| compound | space group | theory | remark | result |
|---|---|---|---|---|
| monoclinic C₅H₁₂N₂S | C2/c | r2SCAN+rVV10 | - | unit cell volume (80 atoms) 680.0 Å³; volume per atom 8.500 Å³ |
| tetragonal vanadium(V) fluoride | P4/n | r2SCAN+D3(BJ) | doubtful: two programs disagree under rVV10 | unit cell volume (Z = 2) 161.0 Å³ |
| hexagonal Rh₆KGe₄ | P6̄m2 | DFT (r2SCAN) | - | unit cell volume (11 atoms) 172.3 Å³ |
| hexagonal Zn₃Hg | P6₃/mmc | r2SCAN+rVV10 | - | cell volume V 134.3 Å³; number of atoms in the cell 8 |
| rhombohedral Cu₂Ba₂Se | R3̄m | DFT (r2SCAN) | - | volume of the unit cell (hexagonal axes) 441.1 Å³; number of formula units Z 3 |
| tetragonal Al₆AgCa | P4/mmm | DFT (r2SCAN) | - | unit cell volume (Z = 1) 159.0 Å³ |
| orthorhombic BaGe₂O₂N₂ | Pbcn | DFT (r2SCAN) | - | conventional cell volume (28 atoms) 410.5 Å³ |
| Sc2CuAl | Amm2 | r2SCAN+SOC | - | unit cell volume (Z = 2) 151.9 Å³ |
| Zr2SnC MAX phase | P63/mmc | DFT (r2SCAN) | - | cell volume V 144.6 Å³; number of formula units Z 2 |
| tetragonal IrSmBa | P4̄2₁m | DFT (r2SCAN) | - | unit cell volume 371.6 Å³; number of formula units Z 4 |
| cubic Co₁₆Fe₆Y₇ | Fm3̄m | DFT (r2SCAN) | - | cell volume V 1754 Å³; number of atoms in the cell 116 |
| monoclinic C₆H₁₈Si₂S | C2/c | HSE06+D3 | - | cell volume V (108 atoms) 1089 Å³ |
| rhombohedral TlGdSeTe | R3m | DFT (PBE) | - | cell volume V (hexagonal axes) 395.7 Å³; number of atoms in the cell 12 |
| Ga4BSb5 | I-4m2 | PET-OMat-S+D3(BJ) (machine-learned potential) | - | unit cell volume (Z = 2) 527.2 Å³ |
| orthorhombic Hg₂Ir₄B₃ | Amm2 | r2SCAN+rVV10 | - | conventional cell volume 239.6 Å³; number of formula units Z 2 |
| half-Heusler BiRhZr | - | optB88-vdW | - | unit cell volume 267.3 Å³; number of formula units Z 4 |
| rhombohedral SnU | R3̄m | DFT (r2SCAN) | - | cell volume (hexagonal axes, 6 atoms) 143.2 Å³ |
| tetragonal SnLa₂O | P4/nmm | r2SCAN+rVV10 | - | volume of the conventional unit cell (Z = 2) 210.6 Å³ |
| orthorhombic Al₂B₄N₃As₃ | Amm2 | rVV10 | - | unit cell volume (24 atoms) 365.7 Å³ |
| ferroelectric lithium metaniobate | - | DFT (PBEsol) | - | volume of the unit cell (hexagonal axes) 315.6 Å³; number of formula units Z 6 |
| tetragonal Sn₂CdHgLi₄S₈ | P4̄ | r2SCAN+rVV10 | - | unit cell volume 360.6 Å³; number of atoms in the cell 16 |
| tetragonal PbSrN₂ | I4̄2d | DFT (r2SCAN) | - | unit-cell volume 295.1 Å³; number of atoms in the cell 16; volume per atom 18.45 Å³ |
| orthorhombic sodium iodate | Pnma | DFT (r2SCAN) | - | unit cell volume (Z = 4) 295.6 Å³ |
| hexagonal Nb₅VN₆ | P6̄2m | DFT (r2SCAN) | - | unit cell volume 123.9 Å³; number of atoms in the cell 12 |
| monoclinic AuMgRbSe₂ | P2/c | r2SCAN+D3(BJ)+SOC | - | unit cell volume (Z = 2) 274.7 Å³ |
| trigonal NiPdCs₂H₆ | P3̄m1 | hybrid DFT (HSE06) | - | unit cell volume (10 atoms) 170.6 Å³ |
| alpha-MgLiP | - | r2SCAN+rVV10 | - | cell volume 213.5 Å³; number of atoms in the cell 12 |
| rhombohedral Si₅C₃Ge₂ | R3m | GFN1-xTB (tight binding) | doubtful: it relaxed to a cell whose proportions differ from the given one's by over 8% | volume of the unit cell (hexagonal axes) 458.8 Å³; number of atoms in the cell 30 |
| Li4SiGeO6 | Cm | rigid-ion Morse (force field) | - | cell volume 252.8 Å³; number of formula units Z 2 |
| rhombohedral bismuth scandium oxide | R3̄ | DFT (r2SCAN) | - | unit cell volume (hexagonal axes) 484.8 Å³; number of formula units Z 6 |
| baddeleyite-type NbNO | - | DFT (PBEsol) | - | volume of the conventional unit cell (Z = 4) 126.6 Å³; volume per atom 10.55 Å³ |
| monoclinic Ga₂CrB₃O₉ | C2/c | hybrid DFT (HSE06) | - | unit-cell volume (Z = 4) 515.4 Å³ |